Within r²SCAN+rVV10, lanthanum yttrium oxide (100) deposited on vanadium nitride (100) (remark: an idealized interface; this method failed its lab check) is found to have an inverse areal capacitance of the interface with ions free to relax of 0.1 m²/F and a relaxed-ion EOT penalty of 0.0 angstrom.
Within r²SCAN+rVV10, monoclinic HZO (102) deposited on titanium (0001), which rearranged (remark: an idealized interface; this method failed its lab check) is found to have an inverse areal capacitance of the interface with ions free to relax of -1.0 m²/F and a relaxed-ion EOT penalty of -0.4 angstrom.